First-principles data

When RhCo [No. 164] is calculated with DFT-PBEsol, the E_f is 0.1 eV/atom. We ran DFT (r2SCAN) on Cs₂K₂PuO₆ [No. 12] and found that its E_f is -2.0 eV/atom. When arsenopyrite-type FeAsSe is calculated with DFT (r2SCAN), the E_f is -0.2 eV/atom. We ran PET-OMAD-S+D3(BJ) (machine-learned potential) on InGa₅Te₃Se₃ [No. 8] and found that its E_f is -0.4 eV/atom. When PbAg₂AlSe₄ [No. 23] is calculated with hybrid DFT (HSE06) (remark: doubtful: it includes the strain energy of another functional's geometry), the E_f is -0.5 eV/atom. When Pb4Hf3TeO13 [R3m] is calculated with DFT (r2SCAN), the E_f is -2.4 eV/atom. When BaBiO₃ [No. 14] is calculated with DFT (r2SCAN), the E_f is -1.9 eV/atom. When KNpF₆ [No. 163] is calculated with r2SCAN+U, the E_f is -3.5 eV/atom. When V2Mn3CoGa2 [R3m] is calculated with DFT (r2SCAN), the E_f is -0.2 eV/atom. We ran hybrid DFT (HSE06) on K₂AuAgS₂ [No. 12] (remark: doubtful: it includes the strain energy of another functional's geometry) and found that its E_f is -0.8 eV/atom. When tetragonal Mn₂Sb [No. 129] is calculated with DFT (r2SCAN), the E_f is -0.2 eV/atom. As measured, it has a formation enthalpy of -7.8 kcal/mol (298 K). We ran r2SCAN+rVV10 on Sc2Au3P4 [Cm] and found that its E_f is -0.7 eV/atom. We ran r2SCAN+U+rVV10 on Mn₂WO₇ [No. 14] and found that its E_f is -1.9 eV/atom. We ran DFT-PBEsol on Ca2MgNAs [P4/mmm] and found that its E_f is -1.0 eV/atom. When Hf₆RuGa₂ [No. 189] is calculated with DFT (r2SCAN), the E_f is -0.4 eV/atom. We ran SCAN on Fe2AsI [R3m] (remark: doubtful: it includes the strain energy of another functional's geometry) and found that its E_f is 0.1 eV/atom. We ran DFT-PBEsol on HfMoB₂ [No. 38] and found that its E_f is -0.8 eV/atom. When In₂BiSbO₈ [No. 71] is calculated with MACE-MPA-0 (machine-learned potential), the E_f is -1.5 eV/atom. We ran DFT (r2SCAN) on Y₃Pd₄Si₄ [No. 71] and found that its E_f is -1.0 eV/atom. When Nb₂RuMo₄ [No. 160] is calculated with SevenNet-l3i5 (machine-learned potential), the E_f is -0.1 eV/atom. We ran DFT (r2SCAN) on ErAl₂Ge₂ [No. 164] and found that its E_f is -0.5 eV/atom. When PuRhBi [No. 62] is calculated with DFT (r2SCAN), the E_f is -0.6 eV/atom. We ran r2SCAN+rVV10 on KSc5Po8 [C2/m] and found that its E_f is -1.1 eV/atom. When K3PaGe2O8 [P-3m1] is calculated with DFT (r2SCAN), the E_f is -2.4 eV/atom.